r²SCAN predicts that MnRhTiS4 (Cm) has an electronic DOS at the Fermi energy of 0.27 per eV per atom.
r²SCAN gives F$_{6}$KRe (R-3m) a shortest Re–F bond length of 1.89 Å and a shortest K–F bond length of 2.84 Å.
r²SCAN predicts that N$_{2}$Sc$_{3}$ (C2/m) has a calculated E$_{g}$ of 0.0 eV.
r²SCAN + SOC predicts that KCuThSeS2 (Cmcm) has a valence-band spin splitting of 0.00 meV, a linear spin-splitting coefficient for holes of 0.00 eV Å, a conduction-band spin splitting of 0.00 meV and a SOC-induced spin-splitting parameter α (conduction band) of 0.00 eV Å.
r²SCAN gives B$_{2}$N$_{3}$Ni$_{2}$Y$_{3}$ (I4/mmm) a C$_{abs}$/V of a small sphere in water (400–700 nm) of 16 μm²/μm³ and a C$_{abs}$/V of a small sphere in water (700–1350 nm) of 14 μm²/μm³.
HSE gives HfZrTiPdNi3As4 (P1) a calculated gap between the highest occupied and lowest unoccupied levels of 0.000 eV.
r²SCAN gives BGa$_{2}$NP$_{2}$ (Cm) an E$_{form}$ of -0.4 eV/atom.
r²SCAN gives AgScSe$_{4}$Zr (Imma) a cell parameter a of 7.924 Å, a b lattice parameter of 7.958 Å and a cell length c of 11.23 Å.
r²SCAN+rVV10 with HSE06 band edges gives a carbon-site vacancy in C$_{22}$H$_{12}$N$_{4}$ (P-1) (chemical potentials from equilibrium with the compound's decomposition products, position 2i, (x, y, z) = (0.04, 0.71, 0.53)) a defect formation energy at mid-gap of 0.32 eV.
r²SCAN gives Pd$_{5}$Pt$_{5}$Ta$_{2}$ (C2/m) an atomic volume of 15 Å³/atom.
r²SCAN+U gives Co$_{2}$O$_{7}$P$_{2}$ (P-1) a hole eff. mass (25° from [11−1]) of 5.4 m₀, a hole eff. mass (16° from [101]) of 7.3 m₀ and a hole eff. mass (6° from [1−1−1]) of 16 m₀.
HSE gives KNaOsO4 (I-4) a minimum optical phonon frequency ω$_{min}$ at the Γ point (imaginary modes negative) of 94.69 1/cm.
r²SCAN predicts that HfK$_{2}$O$_{8}$P$_{2}$ (P-3) has a number of 3p electrons per potassium atom in filled states of 6.0, a VBM-referenced center of mass of the occupied K 3p partial DOS of -11.14 eV, a number of 5d electrons per hafnium atom in filled states of 1.7, a VBM-referenced center of mass of the occupied Hf 5d partial DOS of -3.86 eV, a number of 3p electrons per phosphorus atom in filled states of 1.0 and a VBM-referenced center of mass of the occupied P 3p partial DOS of -4.67 eV.
r²SCAN gives BiGaO$_{6}$Se (P-31c) (at 600 kelvin) a Λ$_{median}$ of heat-carrying phonons of 6.9 nm, a median velocity of the phonons responsible for heat conduction of 2.4 km/s and a median τ$_{ph}$ (heat carriers) of 3.5 ps.
HSE06+BSE gives Mg$_{2}$N$_{3}$P (Cmc2$_{1}$) (uniaxial strain ∥ [010]: +1.2%) an E$_{b}$^exc of the direct-exciton ground state of 0.611 eV and a refractive index at λ = 589 nm from the Bethe–Salpeter equation of 2.111.
HSE predicts that C$_{22}$H$_{12}$S$_{4}$ (C2/c) has a calculated E$_{g}$ of 2.1 eV.